Computed values

SnGe2SiO8 (Pmmm); MACE-MPA-0+D3(BJ) (machine-learned potential); volume of the conventional unit cell 118.1 Å³; number of atoms in the cell 12